Simulation summary

La6SbTe3S2 in C2/m / r2SCAN+rVV10 / volume: 31.0 Å³ per atom